Simulation summary

| compound | space group | case | measured | method | remark | result |
|---|---|---|---|---|---|---|
| hexagonal Ca1 Li1 Sn1 | #187 | (11-20) slab, 4.9 Å film | - | r2SCAN meta-GGA | - | WF 3.05 eV |
| rhombohedral Fe1 K1 O8 Se2 | #148 | - | - | r²SCAN+U | - | VB1–VB2 splitting in the spin channel of the VBM 0.00 eV |
| Ca3Cu3Si | C2/m | - | - | r2SCAN meta-GGA | - | volume-specific absorption cross-section σ<sub>abs</sub>/V of a small sphere in H₂O (400–700 nm) 32 μm²/μm³; volume-specific absorption cross-section σ<sub>abs</sub>/V of a small sphere in H₂O (700–1350 nm) 6.0 μm²/μm³ |
| orthorhombic Ge3 Pt1 Sc4 | #25 | - | - | r2SCAN meta-GGA | - | R(450 nm) 42 %; R(550 nm) 47 %; R(633 nm) 52 %; R(650 nm) 53 % |
| monoclinic Ag2 O4 Pt1 | #12 | - | - | r2SCAN meta-GGA | - | Ag 4d PDOS per atom integrated over occupied states 9.6; occupied Ag 4d band center relative to the Fermi level -2.86 eV; Pt 5d PDOS per atom integrated over occupied states 7.3; occupied Pt 5d band center relative to the Fermi level -4.73 eV; O 2p PDOS per atom integrated over occupied states 4.9; occupied O 2p band center relative to the Fermi level -3.70 eV |
| NaSbF6 | Fm-3m | holes | - | r²SCAN + spin-orbit coupling | The holes are so heavy that they may hop rather than move in bands, which the calculation assumes | largest ratio of power factor to scattering time at 300 K 21 ×10¹⁰ W/(m K² s); largest ratio of power factor to scattering time at 600 K 20 ×10¹⁰ W/(m K² s); largest ratio of power factor to scattering time at 900 K 17 ×10¹⁰ W/(m K² s) |
| hexagonal Ni5 Pr1 | #191 | - | Debye temperature = 230 K (hexagonal) | vdW-DF-cx | - | longitudinal wave velocity v<sub>l</sub> 5.31 km/s; S-wave velocity V<sub>S</sub> 2.79 km/s; Θ<sub>D</sub> 388 K |
| rhombohedral ordered MgTe<sub>0.5</sub>S<sub>0.5</sub> | #160 | - | - | r²SCAN + spin-orbit coupling | - | intrinsic carrier concentration at 900 K 3.8e+14 cm⁻³ |
| monoclinic Al1 Ga2 In1 O6 | #15 | - | - | r2SCAN meta-GGA | - | modulus of elasticity in shear 79 GPa; Young's modulus 207 GPa |
| orthorhombic Cu1 Pt4 Ta3 | #47 | - | - | DFT (PBEsol) | - | lowest zone-center optical phonon frequency (negative if imaginary) 59.87 cm⁻¹ |
| Ga2Al3BN2As4 | Cm | - | - | PET-MAD-S 1.6 (machine-learned potential) | doubtful: the cell and its end members may not have kept one structure | mixing enthalpy with respect to P3m1 GaB<sub>2</sub>NAs<sub>2</sub> and P3m1 GaAl<sub>2</sub>NAs<sub>2</sub> 76.94 meV/atom |
| tetragonal Cr1 Ru1 Ta6 | #139 | (100) slab, 11.2 Å film | - | r²SCAN+rVV10 | - | WF 4.75 eV |
| TiCr3 | Immm | - | - | HSE06 hybrid DFT | without LO-TO splitting | highest-frequency Γ mode without LO–TO splitting 365 cm⁻¹ |
| orthorhombic Co5 In1 Sc12 | #71 | - | - | r2SCAN meta-GGA | the magnetic order is undecided | largest atomic magnetic moment 1.33 μB; J<sub>s</sub> 0.00 T; abs(P(E<sub>F</sub>)) 0.00 %; min(E<sub>non</sub>-FM) − E<sub>FM</sub> 0.0 meV per magnetic atom |
| triclinic C<sub>11</sub>H<sub>14</sub>Ag<sub>2</sub>I<sub>3</sub>NS<sub>2</sub> | #2 | - | - | r²SCAN+rVV10 | - | m*<sub>h</sub>,a 1.3 mₑ |
| Pb2RhF7 | P21/c | - | - | HSE06 hybrid DFT | - | calculated electronic band gap 3.91 eV |
| TiSn9O20 | C2/m | interstitial Sn | - | r²SCAN with HSE06 band edges | further charges may be stable | (4+/3+) level's depth below the conduction band minimum 1.04 eV; (2+/+) level relative to the valence band maximum 3.20 eV; (2+/+) level's depth below the conduction band minimum 0.07 eV; (+/0) level relative to the valence band maximum 3.25 eV; (+/0) level's depth below the conduction band minimum 0.02 eV |
| rhombohedral As5 B2 Ga2 In1 | #160 | - | - | r2SCAN meta-GGA | - | lowest zone-center optical phonon frequency (negative if imaginary) 41.82 cm⁻¹ |
| cubic F6 Na1 Ta1 | #225 | - | - | MS-B86bl | - | calculated electronic band gap 6.61 eV |
| orthorhombic In1 La3 O6 | #36 | - | - | r2SCAN meta-GGA | - | K/μ 2.63; longitudinal wave velocity 5.33 km/s; transverse sound velocity 2.68 km/s; average sound velocity 3.00 km/s; Θ<sub>D</sub> 351 K; minimum lattice thermal conductivity κ<sub>min</sub> 0.92 W m-1 K-1 |
| trigonal Br6 Li1 Sc1 Sr1 | #163 | - | - | r²SCAN + spin-orbit coupling | - | hole-band spin splitting 0.00 meV; spin-splitting parameter α of the valence band 0.00 eV Å; conduction-band spin splitting 0.00 meV; spin-splitting parameter α of the conduction band 0.00 eV Å |
| orthorhombic Cs1 Np1 Te5 Ti1 | #51 | - | - | r²SCAN+rVV10 | - | abs(m<sub>spin</sub>) on Np (SOC) 3.50 μB |
| triclinic C<sub>14</sub>H<sub>13</sub>F<sub>3</sub>O<sub>5</sub> | #2 | - | - | HSE06 hybrid DFT | - | calculated electronic band gap 4.94 eV |
| rhombohedral B2 Ge1 O6 V1 | #148 | - | - | r²SCAN+U | - | E<sub>form</sub> -2.37 eV atom⁻¹ |
| 4H-SiC | - | S<sub>C</sub>–C<sub>i</sub> complex | - | r2SCAN meta-GGA | S_C–C_i(-1) has rearranged away from the named sites | E<sub>b</sub> for S<sub>C</sub><sup>0</sup> + C<sub>i</sub><sup>-</sup> -> (S<sub>C</sub>–C<sub>i</sub>)<sup>-</sup> (energy released on pairing) 2.23 eV |
| rhombohedral Fe3 Ni1 S6 | #148 | - | - | N12 | doubtful | E<sub>form</sub> -0.34 eV atom⁻¹ |
| rhombohedral Br8 Cs3 K3 Mn1 | #166 | - | - | r²SCAN+U+rVV10 | - | Curie–Weiss temperature -0.44 K |
| Cu/β-Ga<sub>2</sub>O<sub>3</sub> (100) interface | - | - | Cu on Ga2O3 (β): Schottky barrier for electrons = 1.13 eV (n-type, doping 5-8E18 per cm3, e-beam evaporated contact, ideality factor 1.53, I-V) | r²SCAN with HSE06 band edges | this method failed its lab check | electron injection barrier 0.49 eV; hole injection barrier 3.70 eV |
| rhombohedral Dy1 Te2 Tl1 | #166 | (01-12) slab, outermost layer Te, subsurface TlDy | - | r²SCAN+rVV10 | 4f levels left out | isotropic surface stress f (tensile positive) 0.2 N/m |
| LaYSe2 | R3m | - | - | r²SCAN+rVV10 | - | plasma frequency 2.07 eV; √⟨v_F²⟩ 4.09 ×10⁵ m/s; product of resistivity and mean free path 48.3 ×10⁻¹⁶ Ω m²; lowest Drude plasma frequency 1.65 eV; largest principal plasma frequency 2.26 eV; product of resistivity and electron mean free path along the most favourable axis 42.1 ×10⁻¹⁶ Ω m² |
| Be(H2PO2)2 | P41212 | interstitial H, in equilibrium with the phases into which the crystal would decompose | - | r²SCAN+rVV10 with HSE06 band edges | - | formation energy in the +1 charge state with the Fermi level at the valence band maximum -2.19 eV; formation energy in the 0 charge state with the Fermi level at the valence band maximum 1.91 eV; formation energy in the -1 charge state with the Fermi level at the valence band maximum 6.26 eV |
| MgVO3 | Cmcm | In substituting for Mg, 1 in 6 | - | r2SCAN meta-GGA | - | substitution energy 4.56 eV |